VCuGe2 (space group #129) by r²SCAN => λ at the reflectance dip 430 nm, dip reflectivity R_dip 48 %
Mg2TaN3 (space group #36) by r²SCAN (remark: signs depend on the cell's orientation) => r33^el -1.30 pm/V, r42^el 0.60 pm/V, r23^el 0.65 pm/V, r51^el 0.45 pm/V, r13^el 0.47 pm/V
SrNb4O11 (space group #182) by r²SCAN => m_e* in the ab plane 9.6 m_0, electron effective mass along the c axis 1.2 m_0
SnMo(PO4)2 (space group #12) by r2SCAN+U => magnetization M 0.00 μB per atom